First-principles data

As5CdCuGeSi2 (P1) | HSE | cell volume (10 atoms) 223.9 Å³
CaScNi2Al4 (Amm2) | GGA-PBEsol | cell volume 265.8 Å³ | number of atoms in the cell 16
LaPt7Sb2P2 (I4/mmm) | r²SCAN | cell volume 472.1 Å³ | number of formula units Z 2 | volume per atom 19.67 Å³
HgPb3SnTe5 (R3m) | r²SCAN | cell volume (hexagonal axes, 30 atoms) 992.7 Å³ | volume per atom 33.09 Å³
CaSc2O4 (Cmcm) | r²SCAN | cell volume 331.5 Å³ | number of formula units Z 4 | volume per atom 11.84 Å³
hexagonal magnesium boronitride | PET-OMat-S (machine-learned potential) | cell volume 177.3 Å³ | number of formula units Z 2
SbScY (I4/mmm) | PET-OMat-S (machine-learned potential) | cell volume (Z = 4) 309.8 Å³
In8Sn (I4/mmm) | r²SCAN | cell volume 477.2 Å³ | number of formula units Z 2
Bi2GeTe4 (R-3m) | GFN1-xTB (tight binding) | cell volume (hexagonal axes, 21 atoms) 590.6 Å³ | volume per atom 28.12 Å³
ordered Mg0.25Cd0.25Zn0.5S (I-4) | r²SCAN+rVV10 | cell volume 342.9 Å³ | number of atoms in the cell 16
Mn2P2Ru (P42/nmc) | GGA-PBE | cell volume (10 atoms) 131.0 Å³
Co2GaV (Fm-3m) | HSE06+D3 | cell volume 182.2 Å³ | number of atoms in the cell 16
NbO72W5Y36 (P-1) | r²SCAN | cell volume (Z = 1) 1539 Å³
MgZnO2 (P4/mmm) | LDA+U | cell volume 36.96 Å³ | number of formula units Z 1
CrWN2 (Amm2) | r²SCAN | cell volume 81.36 Å³ | number of formula units Z 2
As2SeY3 (P-3m1) | r²SCAN | cell volume (Z = 1) 147.0 Å³